DFT results

Formula & Space group & Method & Volume [Å³ per atom] \\
\hline
trigonal Na2S2Sr & P-3m1 & r2SCAN & 24.6 \\
monoclinic Ac2PaRb3S6 & C2/m & r2SCAN+rVV10 & 30.8 \\
monoclinic C19H18O3 & Cc & r2SCAN+rVV10 & 8.9 \\
orthorhombic ordered Hf0.5Zr2.5AlN & Amm2 & r2SCAN & 17.4 \\